First-principles data

1. tetragonal LuZrSb (space group P4/nmm): r2SCAN+rVV10 formation energy from the elements -0.87 eV per atom
2. CsRuPt3P2 (space group Amm2): r2SCAN formation energy from the elements -0.49 eV per atom
3. monoclinic Cs2WF6 (space group C2/m): PBE formation energy from the elements -2.66 eV per atom
4. tetragonal LaIr2Ge2 (space group P4/nmm): r2SCAN formation energy from the elements -0.87 eV per atom